Computed values

Y3PdAu2 (P4/mmm)
functional: r²SCAN
theoretical energy band gap: 0.00 eV

BaAgAs (P-6m2)
functional: r²SCAN+rVV10
theoretical energy band gap: 0.20 eV

Ca4Bi4O8IBr3 (Cm)
functional: SCAN0
theoretical energy band gap: 5.10 eV

ZrTiSe4 (P2/m)
functional: HSEsol
theoretical energy band gap: 0.35 eV